crystal & theory & remark & total (electronic + ionic) dielectric constant of the film's bulk phase along the interface normal & optical permittivity ε$_{opt}$ of the film material (bulk crystal, along the film normal) \\
\hline
LaLuO$_{3}$(100) deposited on NiAl(110) & r2SCAN+rVV10 & this method missed its lab check & 25.0 & 4.44 \\